Simulation summary

| Compound | Symmetry | Case | Functional | Remark | Formation energy [eV] |
|---|---|---|---|---|---|
| TbHg | Pm-3m | V_Hg^0 center, Hg-rich | r2SCAN | - | 1.78 |
| Zr2Br5Cl | Amm2 | neutral Zr vacancy, 32-atom cell, from the pure elements | r2SCAN+D3(BJ) | - | 1.88 |
| Nb3W5 | Im-3m | V_W^0 center (next to 6 Nb and 2 W), 32-atom cell, Nb-rich | MACE-MPA-0 (machine-learned potential) | - | 3.02 |
| Hf12TiAl3 | P4/mmm | Ar_i^0 center, 32-atom cell, from the pure elements | TM | doubtful: it includes the strain energy of another functional's geometry | 6.32 |
| AgTaS3 | Cmcm | V_Ag^0 center, Ag-rich | r2SCAN | - | 0.61 |
| TiNb12Al3 | Pmmm | Al_Nb^0 center (site 4 of 5), 32-atom cell, from the pure elements | optB88-vdW | doubtful: it includes the strain energy of another functional's geometry | -0.17 |
| pyrite-type ZnS2 | - | V_S^0 center, S-rich | r2SCAN | - | 0.83 |
| Y4Ru3Au | P4/mmm | V_Y^0 center, site 2g at 0 0 0.36, Y-rich | r2SCAN | ends as Ru on Y's site beside a vacancy of Ru | 3.30 |
| Hf3PdNiAuAl3 | P3 | Au_Al^0 center, 27-atom cell, from the pure elements | rMS-RPBEl | doubtful: it includes the strain energy of another functional's geometry | 0.18 |
| Sr2Ir4InGe3 | P-4m2 | Ge_Ir^0 center (site 1 of 3), 30-atom cell, from the pure elements | r2SCAN | - | 1.85 |
| Sr2Mg5Si3 | P4mm | H_i^0 center, 30-atom cell, from the pure elements | r2SCAN | - | -0.31 |
| HfCoAl | P31m | neutral Hf-on-Co antisite (9-fold site), 27-atom cell, from the pure elements | MACE-MPA-0 (machine-learned potential) | - | 2.83 |
| Ca3Au4Zn2In2 | P-3m1 | Zn_i^0 center, 33-atom cell, from the pure elements | r2SCAN+SOC | doubtful: it includes the strain energy of another functional's geometry | 0.23 |
| LiSb3O8 | P2_1/c | V_O^0 center (site 1 of 4), 48-atom cell, from the pure elements | r2SCAN | - | 3.49 |
| Sc3Rh5B2 | P4/mbm | V_Sc^0 center, site 2a at 0 0 0, Sc-rich | r2SCAN | - | 3.78 |
| Ba2AgO6I | R-3 | neutral Ag vacancy, 40-atom cell, from the pure elements | PBEsol | - | 0.28 |
| Ga7AlTe4Se4 | P3m1 | V_Ga^0 center (site 6 of 7), 48-atom cell, from the pure elements | LDA | doubtful: it includes the strain energy of another functional's geometry | 1.68 |
| ZrTaCo4 | F-43m | neutral Co vacancy, 24-atom cell, from the pure elements | r2SCAN | - | 2.21 |
| Zn4Al3 | P63/m | neutral Zn-on-Al antisite, 28-atom cell, Al-rich | r2SCAN | doubtful | -0.19 |
| Mn6AuAs7O24 | P21/m | neutral O vacancy, O-rich | r2SCAN+U | - | 0.80 |
| Mg2Zn3S4Se | Imm2 | neutral Zn-on-S antisite (site 4 of 4), 30-atom cell, from the pure elements | r2SCAN | - | 5.46 |
| Ti2Nb3CN4 | P-6m2 | neutral C interstitial, 40-atom cell, from the pure elements | PET-OMAD-S (machine-learned potential) | - | -1.51 |
| TiCrIr6 | P-6m2 | neutral C interstitial, 24-atom cell, from the pure elements | optPBE-vdW | doubtful: it includes the strain energy of another functional's geometry | 2.48 |
| MgZn2O3 | Amm2 | Mg_Zn^0 center (site 4 of 4), 24-atom cell, from the pure elements | LAK | doubtful: it includes the strain energy of another functional's geometry | -2.56 |
| ordered InAs0.25Sb0.75 | I-42m | In_As^0 center, 32-atom cell, from the pure elements | PET-OMat-S+D3(BJ) (machine-learned potential) | - | 1.56 |
| YAg5 | F-43m | V_Y^0 center, 24-atom cell, Ag-rich | MS1 | doubtful: it includes the strain energy of another functional's geometry | 1.80 |
| SrCaPdO3 | C2/m | V_O^0 center, site 4i at 0.0 0 0.28, O-rich | r2SCAN | - | 2.91 |
| KTaN2 | I-42d | O_i^0 center, 32-atom cell, from the pure elements | MACE-MPA-0 (machine-learned potential) | - | -0.57 |
| Cu2Cr3AsS8 | R-3m | As_Cr^0 center, 28-atom cell, from the pure elements | r2SCAN | - | 2.59 |
| Ba2CaSnSe4 | P2/m | V_Ca^0 center, Ca-rich | r2SCAN+rVV10 | - | 6.01 |
| Sr3Pt2In2 | Pbcm | neutral Pt vacancy, Pt-rich | r2SCAN | - | 2.14 |
| TiIrCo2 | P4/mmm | V_Ti^0 center, 32-atom cell, from the pure elements | PBEsol | - | 4.77 |